First-principles data

Fe2Cr(PO4)3 in R-3c / r²SCAN+U / electron mass (in the ab plane): 8.8 m_e / electron mass (along c): 3.6 m_e
Mg2AlB6 in Pbam / r2SCAN / interband ε2 (0.5 eV): 20 / interband ε2 (0.75 eV): 32 / interband ε2 (1 eV): 19 / interband ε2 (1.25 eV): 13 / interband ε2 (1.5 eV): 13 / interband ε2 (2 eV): 8.9
GdMo$_{16}$O$_{44}$ in P1, No. 1 / r²SCAN+U / electrons per atom (filled shells, O 2p): 4.8 / band centre from the valence band top (filled shells, O 2p): -4.45 eV
Cu$_2$MgV$_2$O$_8$ in C2/m, No. 12 / r²SCAN+U / nearest neighbours (V–O): 1.66 Å / nearest neighbours (Cu–O): 1.96 Å / nearest neighbours (Mg–O): 2.08 Å
CaHgO$_2$ in R-3m, No. 166, for T = 300 K / r2SCAN / frequency below which heat is carried in 100 nm grains (50%): 83 cm-1 / frequency below which heat is carried in 100 nm grains (90%): 212 cm-1
LaOBr in P4/nmm, No. 129 / RPBE (remark: it relaxed far from the starting structure) / formation energy: -2.9 eV/atom
Cs$_2$CdSnO$_4$ in I-4, No. 82 / r2SCAN / energy above hull: 49 meV/atom / cohesive energy: 3.71 eV/atom / density: 5.50 g/cm³ / formation energy with spin-orbit coupling: -1.577 eV/atom
Ba$_2$CaSe$_3$ in P-3m1, No. 164, in the unit cell of Ba$_2$CaS$_3$ / r²SCAN0 / calculated smallest direct gap: 3.900 eV
CdHgSn$_2$Se$_2$ in Pm, No. 6 / HSEsol / density of states within about 0.4 eV of the Fermi level: 0.224 states/eV per atom / energy of mixing from HgSnSe and CdSnSe in the P3m1 structure: -2.189 meV/atom
V$_6$AlGe in Amm2, No. 38 / r2SCAN / density: 6.231 g/cm³ / mean distance to the nearest neighbour: 2.545 Å / lattice constant a: 4.290 Å / lattice constant b: 5.714 Å / lattice constant c: 8.812 Å / mean distance from the Ge site to its 12 nearest neighbours: 2.699 Å
HfFeRh4Zn2 in P4/mmm / r2SCAN / site moments (Hf): -0.09 μB / site moments (Fe): 3.43 μB / site moments (Rh): 0.34 μB
BiInO2 in P63/mmc, (21-30) surface / r2SCAN / work function: 3.8 eV
K2CaZn2Te4 in C2/m, on the lattice of K2CaCd2Te4 / r²SCANh / calculated band gap: 2.2 eV
GaNbO$_4$ in P2$_1$2$_1$2, No. 18 / PET-OMAD-S (machine-learned potential) / bulk modulus: 176 GPa
SrY$_2$Pd$_3$ in P4/mmm, No. 123 / r2SCAN / absorption of a small sphere in water (400 to 700 nm): 32 μm²/μm³ / absorption of a small sphere in water (700 to 1350 nm): 7.6 μm²/μm³
CrMn$_3$ in P-4m2, No. 115 / r2SCAN / resistivity times mean free path along worst axis: 20.9 ×10⁻¹⁶ Ω m² / spin polarisation of current: 8 %
W2VS4Te2 in P3m1 / r²SCAN+D3(BJ) / density of states within about 0.2 eV of the Fermi level: 0.175 states/eV per atom / spin polarisation near the Fermi level: -80.10 % / largest spin moment on one atom: 0.787 μB
BaTi(PO$_4$)$_2$ in P-3m1, No. 164 / HSE06 / calculated least direct gap: 4.10 eV / calculated band gap with spin-orbit coupling: 4.05 eV; vs observed: BaTi(PO4)2 (phase not stated): band gap = 3.8 eV (298 K)
Mg$_7$Ga$_2$Al$_2$ in C2/m, No. 12 / r2SCAN / field gradient Vzz (Ga): -2.03 ×10²¹ V/m² / field gradient's asymmetry (Ga): 0.74 / quadrupole coupling size (Ga): 8.41 MHz / highest NQR line (Ga): 4.57 MHz / field gradient Vzz (Al): 1.24 ×10²¹ V/m² / field gradient's asymmetry (Al): 0.34
La7GdO12 in I212121, at 600 K / r2SCAN / lattice thermal conductivity (a): 3.2 W/(m K) / lattice thermal conductivity (b): 3.1 W/(m K) / lattice thermal conductivity (c): 3.1 W/(m K)
NaBiGeS$_3$ in P2$_1$/m, No. 11 / r²SCAN shifted to the HSE06 gap+SOC / calculated onset above band gap: 0.27 eV / direct absorption at 589 nm: 11 per μm / efficiency of an ideal solar cell 0.5 μm thick by direct absorption: 24.3 %
Hf$_4$RuN$_4$ in I4/m, No. 87 / PBEsol / volume: 12 Å³/atom
NiPd$_6$Zn$_2$ in Fmmm, No. 69 / r2SCAN (remark: metallic, and in good metals electrons carry most of the heat) / bulk over shear modulus: 2.99 / longitudinal sound speed: 4.74 km/s / transverse sound speed: 2.28 km/s / mean sound speed: 2.56 km/s / Debye temperature: 316 K / minimum lattice thermal conductivity: 0.89 W/(m K)
wurtzite InAs, gallium substitutional on indium, 1 out of 18 / HSE06 / substitution energy: -0.1 eV